## RhHf2N2 (space group I4/mmm)
DFT (r2SCAN) results
ωp: 5.30 eV
rms electron group velocity at EF: 7.15 ×10⁵ m/s
resistivity–mean free path product (ρλ): 13.1 ×10⁻¹⁶ Ω m²
plasma frequency along the direction where it is lowest: 2.27 eV
ħω_p (max): 6.30 eV
ρ × λ (best axis): 9.34 ×10⁻¹⁶ Ω m²